Q: What does r2SCAN+U give for Na3Os3Mo5O24 in R3 (remark: the magnetic order is undecided)?
A: The net moment is 1.15 μB/formula unit.

Task: estimate the DFT (r2SCAN) result for Heusler SnTiNi<sub>2</sub>.
Answer: magnetic moment per formula unit 0.00 μB

Q: What does DFT (r2SCAN) give for Ti9O17 in C2/m (remark: the magnetic order is undecided)?
A: The M<sub>tot</sub> per f.u. is 1.50 Bohr magnetons.

Q: What does r2SCAN+rVV10 give for LuMgTiH7 in P4mm?
A: The net moment per formula unit is 0.00 μB.